Simulation summary

Compound & Space group & Theory & Unit-cell volume [Å³] & Number of atoms in the cell \\
\hline
Ba$_2$CsBr$_5$ & No. 140 & r²SCAN+rVV10 & 1170 & 32 \\